First-principles data

Compound, Symmetry, Theory, Result
BaSr₂CrO₅, #140, r2SCAN+U, nearest neighbours (Cr–O) 1.76 Å; nearest neighbours (Sr–O) 2.48 Å; nearest neighbours (Ba–O) 2.84 Å
Na₃Li₂UO₆, #12, DFT-r2SCAN, nearest neighbours (U–O) 2.04 Å; nearest neighbours (Li–O) 2.17 Å; nearest neighbours (Na–O) 2.34 Å
HoInSnCl₆, #149, r2SCAN+rVV10, nearest neighbours (Ho–Cl) 2.63 Å; nearest neighbours (Sn–Cl) 2.83 Å; nearest neighbours (In–Cl) 3.14 Å
SrAg₂O₃, #59, DFT-r2SCAN, nearest neighbours (Ag–O) 2.06 Å; nearest neighbours (Sr–O) 2.41 Å
Ti₁₂ZnSn₃, #47, DFT-r2SCAN, nearest neighbours (Ti–Ti) 2.45 Å; nearest neighbours (Ti–Zn) 2.84 Å; nearest neighbours (Ti–Sn) 2.89 Å
MnNiRh₂, #119, DFT-r2SCAN, nearest neighbours (Mn–Rh) 2.61 Å; nearest neighbours (Ni–Rh) 2.61 Å
La₄Rh₈P₉, #63, DFT-r2SCAN, nearest neighbours (P–P) 2.09 Å; nearest neighbours (Rh–P) 2.30 Å; nearest neighbours (La–P) 2.89 Å; nearest neighbours (La–Rh) 3.13 Å
Ba₂GaSbAs, #11, r2SCAN+rVV10, nearest neighbours (Ga–As) 2.37 Å; nearest neighbours (Ga–Sb) 2.73 Å; nearest neighbours (Ba–As) 3.10 Å
Zr₂Cu₃Zn₄, #69, DFT-r2SCAN, nearest neighbours (Cu–Cu) 2.46 Å; nearest neighbours (Cu–Zn) 2.58 Å; nearest neighbours (Zr–Zn) 2.88 Å
Sr2Ge2Si, C2/m, DFT-r2SCAN, nearest neighbours (Ge–Si) 2.46 Å; nearest neighbours (Ge–Ge) 2.50 Å; nearest neighbours (Sr–Ge) 3.08 Å; nearest neighbours (Sr–Si) 3.12 Å
Y₃Hf₃Rh₉Si₂, #189, DFT-r2SCAN, nearest neighbours (Rh–Si) 2.41 Å; nearest neighbours (Hf–Rh) 2.67 Å; nearest neighbours (Y–Si) 2.98 Å
NaTlCaO₃, #11, DFT-r2SCAN, nearest neighbours (Tl–O) 2.20 Å; nearest neighbours (Ca–O) 2.28 Å; nearest neighbours (Na–O) 2.43 Å